DFT results

Ba3O6V [Cmc21] | r2SCAN meta-GGA | effective density of valence states at 300 K 3.2e+20 per cm³ | distance to the next valence band of its spin 0.08 eV | distance to the valence top of the other spin 0.46 eV
Ir3Ni [P4/mmm], (110) facet, 5.7 Å film | r2SCAN meta-GGA | surface energy 3.05 J/m²
marcasite-type FeSe2 [Pnnm] | OFR2 | calculated band gap 0.58 eV [expt.: band gap = 0.9 eV]
O7P2PdSr [Imma] | r2SCAN + SOC (remark: The undoped crystal's own electrons and holes change the coefficient by 10 μV/K or more up to 10¹⁹ per cm³ at 900 K, and the second set's often at heavier doping and lower temperature too. Those values hang on the gap, and on giving electrons and holes the same relaxation time. r2SCAN usually makes a gap too narrow. HSE06 gives these bands a gap of 2.55 eV) | undoped conductivity over relaxation time (600 K) 0.0034 ×10¹⁸ per Ω m s | undoped conductivity over relaxation time (900 K) 0.094 ×10¹⁸ per Ω m s